[DFT-HSE06] Cu2AgPS4 in Pmn21, #31, Cu vacancy defect: acceptor level (1-/0) above Ev = 0.11 eV, acceptor level (1-/0) below Ec = 2.31 eV
[DFT-HSE06] a-Zr33.33O66.67 (at.%), Au interstitial, mean of the individual site values (remark: this method failed its lab check; a learned potential made the glass): acceptor level (1-/0) above Ev = 3.08 eV, acceptor level (1-/0) below Ec = 2.13 eV, transition level (1+/3+) above Ev = 1.53 eV, transition level (1+/3+) below Ec = 3.67 eV, transition level (1-/1+) above Ev = 3.51 eV, transition level (1-/1+) below Ec = 1.69 eV
[DFT-HSE06] strontium indium tantalum oxide (Sr2InTaO6) in C2/m, #12, Ta vacancy defect: transition level (1-/1+) above Ev = 1.63 eV, transition level (1-/1+) below Ec = 4.09 eV, transition level (3-/1-) above Ev = 2.26 eV, transition level (3-/1-) below Ec = 3.46 eV
[PBE0] beta-gallium(III) oxide, complex of Li substituting for Ga and Li substituting for Ga (remark: Li_Ga–Li_Ga(-4) may not be converged): transition level (4-/3-) above Ev = 3.36 eV
[r²SCAN with HSE06 band edges] Zr2ON2 in P1, #1, N interstitial (remark: further charges may be stable): triple donor level (2+/3+) above Ev = 0.52 eV, triple donor level (2+/3+) below Ec = 2.13 eV, double donor level (1+/2+) above Ev = 0.82 eV, double donor level (1+/2+) below Ec = 1.82 eV, donor level (0/1+) above Ev = 1.35 eV, donor level (0/1+) below Ec = 1.30 eV
[DFT-HSE06] antifluorite magnesium germanide in Fm-3m, #225, Ge vacancy defect (remark: further charges may be stable): double donor level (1+/2+) above Ev = 0.48 eV, double donor level (1+/2+) below Ec = 0.04 eV, donor level (0/1+) above Ev = 0.51 eV, donor level (0/1+) below Ec = 0.00 eV
[r²SCAN+rVV10 with HSE06 band edges] intermetallic La3Cu3Bi4 in I-43d, #220, Mg substituting for Cu: donor level (0/1+) above Ev = 0.53 eV, donor level (0/1+) below Ec = 0.01 eV
[DFT-HSE06] zinc gold fluoride (ZnAu2F8) in P21/c, #14, Cl substituting for F, 4e (0.44, 0.7, 0.28): donor level (0/1+) above Ev = 0.67 eV, donor level (0/1+) below Ec = 3.25 eV
[r²SCAN with HSE06 band edges] lithium ditungstate in P-1, #2, Fe substituting for Li, site multiplicity 2, Wyckoff letter i, coordinates 0.14, 0.5, 0.77 (remark: further charges may be stable): triple donor level (2+/3+) above Ev = 0.35 eV, triple donor level (2+/3+) below Ec = 4.76 eV, double donor level (1+/2+) above Ev = 2.56 eV, double donor level (1+/2+) below Ec = 2.56 eV, donor level (0/1+) above Ev = 4.22 eV, donor level (0/1+) below Ec = 0.89 eV
[r²SCAN with HSE06 band edges] barium calcium tungstate in I4/m, #87, vanadium substituting for W (remark: further charges may be stable): transition level (1-/1+) above Ev = 1.42 eV, transition level (1-/1+) below Ec = 2.91 eV, double acceptor level (2-/1-) above Ev = 3.74 eV, double acceptor level (2-/1-) below Ec = 0.59 eV
[r²SCAN+rVV10 with HSE06 band edges] monoclinic arsenic tritelluride, Sn substituting for As, site multiplicity 4, Wyckoff letter i, coordinates 0.29, 0, 0.86: donor level (0/1+) above Ev = 0.39 eV, donor level (0/1+) below Ec = 0.37 eV, acceptor level (1-/0) above Ev = 0.46 eV, acceptor level (1-/0) below Ec = 0.30 eV
[PBE0] α-quartz silicon dioxide in P3221, #154, complex of C substituting for Si and a Si vacancy defect (remark: C_Si–v_Si(-3) may not be converged; C_Si–v_Si(-4) may not be converged; C_Si–v_Si can rearrange into a lower defect): transition level (4-/3-) above Ev = 5.97 eV